Calculated properties

V7O13 in P-1; r²SCAN+U; E above hull 4 meV/atom; DOS at E_F 0.08 per eV per atom; unrenormalized Sommerfeld coefficient γ_0 4.0 mJ/(mol K²); density ρ 4.66 g/cm3
Sr2Mn2Si2C in C2/m; r2SCAN; E above hull 98 meV/atom; cohesive energy of the solid 4.16 eV per atom; DOS at E_F 0.19 per eV per atom; unrenormalized Sommerfeld coefficient γ_0 3.08 mJ/(mol K²); density ρ 4.36 g/cm3
TaVB4 in P6/mmm; r2SCAN; E above hull 35 meV/atom; cohesive energy of the solid 6.96 eV per atom; DOS at E_F 0.36 per eV per atom; unrenormalized Sommerfeld coefficient γ_0 5.04 mJ/(mol K²); density ρ 8.97 g/cm3; formation energy with SOC -0.725 eV per atom
Zr6PdAs2 in P-62m; a learned potential, quasi-harmonic to first order, at constant pressure, without any electrons' part, on a structure that the potential relaxed and DFT didn't; constant-pressure heat capacity at 300 K from a machine-learning potential 215.1 J/(mol K)
Ca4Ag5Zn2 in P2/m; r2SCAN; E above hull 51 meV/atom; cohesive energy of the solid 2.58 eV per atom; DOS at E_F 0.46 per eV per atom; unrenormalized Sommerfeld coefficient γ_0 11.9 mJ/(mol K²); density ρ 5.33 g/cm3
Sc2Co3Al in P63/mmc; PBEsol+DMFT; γ 17.184 mJ/(mol K²)
Ba2CaCu2Tl2O8 in I4/mmm, at 12 GPa; PBEsol+DMFT; γ 4.30 mJ/(mol K²)
Ti9Al4Ga2 in Cm; PBEsol+DMFT; γ 49.55 mJ/(mol K²)
CuC2N2Se2 in P-1; PBEsol+DMFT; γ 12.215 mJ/(mol K²)
MnO2 in I4/m; r²SCAN+U; constant-volume heat capacity (Cv, 50 K) 2.7 J/(mol K); constant-volume heat capacity (Cv, 100 K) 12.3 J/(mol K); constant-volume heat capacity (Cv, 200 K) 35.4 J/(mol K); constant-volume heat capacity (Cv, 298 K) 50.7 J/(mol K); constant-volume heat capacity (Cv, 600 K) 67.2 J/(mol K); constant-volume heat capacity (Cv, 1000 K) 72.0 J/(mol K); vs measured: MnO2 (phase not stated): heat capacity = 54.1 J/(mol K) (298 K)
NiAs-type PtBi; r2SCAN; E above hull 0.0 meV/atom; cohesive energy of the solid 4.26 eV per atom; DOS at E_F 0.44 per eV per atom; unrenormalized Sommerfeld coefficient γ_0 2.10 mJ/(mol K²); density ρ 14.58 g/cm3; formation energy with SOC -0.150 eV per atom
Y6Ag5Bi in Immm; r2SCAN; E above hull 58 meV/atom; cohesive energy of the solid 3.85 eV per atom; DOS at E_F 0.70 per eV per atom; unrenormalized Sommerfeld coefficient γ_0 19.8 mJ/(mol K²); density ρ 7.17 g/cm3; formation energy with SOC -0.396 eV per atom
Ca2PdPt4Sn3 in P-4m2; r2SCAN; E above hull 74 meV/atom; cohesive energy of the solid 4.84 eV per atom; DOS at E_F 0.35 per eV per atom; unrenormalized Sommerfeld coefficient γ_0 8.3 mJ/(mol K²); density ρ 10.54 g/cm3; formation energy with SOC -0.732 eV per atom
ordered Hf0.5Ti0.5Te2 in P2/m; PBEsol+DMFT; γ 2.715 mJ/(mol K²)
LaAuN in P4/nmm; r2SCAN; E above hull 36 meV/atom; cohesive energy of the solid 5.06 eV per atom; DOS at E_F 0.27 per eV per atom; unrenormalized Sommerfeld coefficient γ_0 1.89 mJ/(mol K²); density ρ 10.54 g/cm3; formation energy with SOC -1.012 eV per atom
KFeMo2O8 in C2/c; r²SCAN+U; constant-volume heat capacity (Cv, 50 K) 55 J/(mol K); constant-volume heat capacity (Cv, 100 K) 120 J/(mol K); constant-volume heat capacity (Cv, 200 K) 191 J/(mol K); constant-volume heat capacity (Cv, 298 K) 227 J/(mol K); constant-volume heat capacity (Cv, 600 K) 272 J/(mol K); constant-volume heat capacity (Cv, 1000 K) 289 J/(mol K)
ErHg3 in P6_3/mmc; r2SCAN (remark: 4f levels left out); E above hull 0.0 meV/atom; DOS at E_F 0.44 per eV per atom; unrenormalized Sommerfeld coefficient γ_0 4.12 mJ/(mol K²); density ρ 13.98 g/cm3; formation energy with SOC -0.423 eV per atom
cubic BaF2 in Fm-3m, C2/m starting geometry; PBEsol; lowest optical-branch frequency at the BZ center (negative for an imaginary mode) 181.9 1/cm; mean linear expansion coefficient α at 300 K 18.18 ppm/°C; thermodynamic Grüneisen parameter γ_th at 300 K 1.701; C_p(300 K) 71.67 J/(mol K); entropy at 298.15 K 95.49 J/(mol K); vs measured: Grüneisen parameter = 1.797 (fluorite, 298 K), heat capacity = 71.1 J/(mol K) (300.7 K), standard entropy = 96.4 J/(mol K) (298 K)
TiTaAl2 in Cmmm; r2SCAN; lowest optical-branch frequency at the BZ center (negative for an imaginary mode) 130.4 1/cm; mean linear expansion coefficient α at 300 K 7.480 ppm/°C; thermodynamic Grüneisen parameter γ_th at 300 K 1.405; C_p(300 K) 91.72 J/(mol K); entropy at 298.15 K 105.20 J/(mol K)
Ti5Te6 in R-3, double counting: fixed, bands: r2scan, kelvin: 600; r²SCAN+DMFT at 600 K with a fixed double counting; relative DMFT spectral weight of the magnetic ions at the poorer gap edge (taken as 0 for no gap or a gap set by a wide band) 0.00 %; electronic heat capacity coefficient by DMFT 51 mJ/(mol K²)
TiAgGa2 in P4/mmm; r2SCAN; E above hull 83 meV/atom; cohesive energy of the solid 3.59 eV per atom; DOS at E_F 0.41 per eV per atom; unrenormalized Sommerfeld coefficient γ_0 3.84 mJ/(mol K²); density ρ 7.71 g/cm3
Nb2GeSe2 in R-3m; PBEsol+DMFT; γ 7.185 mJ/(mol K²)
Fe3Ni12Zn in P4/mmm; r2SCAN; E above hull 0.0 meV/atom; cohesive energy of the solid 4.59 eV per atom; DOS at E_F 0.48 per eV per atom; unrenormalized Sommerfeld coefficient γ_0 18.1 mJ/(mol K²); density ρ 8.95 g/cm3
Ir; r2SCAN; constant-volume heat capacity (Cv, 50 K) 7.3 J/(mol K); constant-volume heat capacity (Cv, 100 K) 17.5 J/(mol K); constant-volume heat capacity (Cv, 200 K) 22.7 J/(mol K); constant-volume heat capacity (Cv, 298 K) 23.9 J/(mol K); constant-volume heat capacity (Cv, 600 K) 24.7 J/(mol K); constant-volume heat capacity (Cv, 1000 K) 24.8 J/(mol K); vs measured: heat capacity = 6 cal/(mol K) (fcc, 298 K)
PbHo2S4 in Pnma; r2SCAN; constant-volume heat capacity (Cv, 50 K) 60.2 J/(mol K); constant-volume heat capacity (Cv, 100 K) 111.3 J/(mol K); constant-volume heat capacity (Cv, 200 K) 152.6 J/(mol K); constant-volume heat capacity (Cv, 298 K) 163.8 J/(mol K); constant-volume heat capacity (Cv, 600 K) 171.5 J/(mol K); constant-volume heat capacity (Cv, 1000 K) 173.6 J/(mol K)
NaAg2MnBr6 in R3; r²SCAN+U+rVV10; E above hull 31 meV/atom; DOS at E_F 0.52 per eV per atom; unrenormalized Sommerfeld coefficient γ_0 12.2 mJ/(mol K²); density ρ 4.85 g/cm3
Mg8CoSn2 in C2/m; r2SCAN; E above hull 113 meV/atom; cohesive energy of the solid 2.30 eV per atom; DOS at E_F 0.39 per eV per atom; unrenormalized Sommerfeld coefficient γ_0 10.0 mJ/(mol K²); density ρ 3.47 g/cm3; formation energy with SOC -0.030 eV per atom
TiW3Co8 in P-4m2; PBEsol+DMFT; γ 80.32 mJ/(mol K²)
BaPtGa4 in Pmma; r2SCAN; E above hull 94 meV/atom; cohesive energy of the solid 3.74 eV per atom; DOS at E_F 0.27 per eV per atom; unrenormalized Sommerfeld coefficient γ_0 3.84 mJ/(mol K²); density ρ 7.80 g/cm3; formation energy with SOC -0.555 eV per atom
Sr3Ni7B2 in R-3m; r2SCAN; E above hull 51 meV/atom; cohesive energy of the solid 4.35 eV per atom; DOS at E_F 0.22 per eV per atom; unrenormalized Sommerfeld coefficient γ_0 6.2 mJ/(mol K²); density ρ 6.68 g/cm3
Mo24Si7P in Im-3, element: P; r²SCAN, harmonic; high-to-low edge ratio of the lowest-lying vibrational band gap at the r2SCAN level (1 if no gap opens) 1.03; zero-point vibrational energy (ZPVE) from the r2SCAN meta-GGA 42.3 meV/atom; harmonic vibrational entropy at 298 K from r2SCAN 813 J/(mol K); average vibrational frequency of P (r2SCAN) 251 1/cm; P-sublattice mean force constant at the r2SCAN level 118 N/m; 1D u_rms(P) at 0 K (r2SCAN) 0.0479 Å
Rb2S5 in P212121; r²SCAN+rVV10; vibrational entropy at 50 K 49.0 J/(mol K); vibrational entropy at 100 K 114.8 J/(mol K); vibrational entropy at 200 K 205.8 J/(mol K); vibrational entropy at 298 K 267.4 J/(mol K); vibrational entropy at 600 K 382.9 J/(mol K); vibrational entropy at 1000 K 471.1 J/(mol K)